{"formula": "SrGa2Se2Te2", "sg": "Cccm, No. 66", "xc": "GGA-PBEsol", "lowest ω_opt(Γ) (< 0 if imaginary) [1/cm]": 35.87}
{"formula": "Li3Lu2ScPt3Si3", "sg": "Imm2, No. 44", "xc": "PET-OMAD-S (machine-learned potential)", "lowest ω_opt(Γ) (< 0 if imaginary) [1/cm]": 45.69}
{"formula": "NbCu4", "sg": "I4/m, No. 87", "xc": "HSE", "lowest ω_opt(Γ) (< 0 if imaginary) [1/cm]": 131.6}
{"formula": "ordered Ga0.5Al1.5Se0.5Te2.5", "sg": "Pm, No. 6", "xc": "r2SCAN+rVV10", "lowest ω_opt(Γ) (< 0 if imaginary) [1/cm]": 19.88}
{"formula": "K2LiIrCl6", "sg": "I4/m, No. 87", "xc": "HSE", "lowest ω_opt(Γ) (< 0 if imaginary) [1/cm]": -83.26}
{"formula": "ZrO2", "sg": "Pca21, No. 29", "case": "(010) in-plane biaxial strain of -1%", "xc": "GGA-PBEsol", "lowest ω_opt(Γ) (< 0 if imaginary) [1/cm]": 126.8, "average high-frequency dielectric constant": 5.534, "direction-averaged n(0)": 2.352, "experimental value": "unstrained ZrO2 (phase not stated): electronic permittivity = 4.8 (refractive index squared), refractive index = 2.05"}
{"formula": "Li3CeBi2", "sg": "P-3m1, No. 164", "xc": "GGA-PBEsol", "lowest ω_opt(Γ) (< 0 if imaginary) [1/cm]": 65.54}
{"formula": "ordered Sr0.5Ca0.5Se0.5Te0.5", "sg": "R3m, No. 160", "xc": "GGA-PBEsol", "lowest ω_opt(Γ) (< 0 if imaginary) [1/cm]": 98.78}
{"formula": "Pt5SnP", "sg": "P4/mmm, No. 123", "xc": "HSE", "lowest ω_opt(Γ) (< 0 if imaginary) [1/cm]": 50.79}
{"formula": "MoNb4CN4", "sg": "P3m1", "xc": "MACE-MPA-0 (machine-learned potential)", "lowest ω_opt(Γ) (< 0 if imaginary) [1/cm]": 77.31}
{"formula": "BiSI", "sg": "P21/m", "xc": "vdW-DF-C09", "lowest ω_opt(Γ) (< 0 if imaginary) [1/cm]": 41.22}
{"formula": "Nb2Mo3", "sg": "R-3m, No. 166", "case": "under 4 GPa", "xc": "r²SCAN", "lowest ω_opt(Γ) (< 0 if imaginary) [1/cm]": 204.8}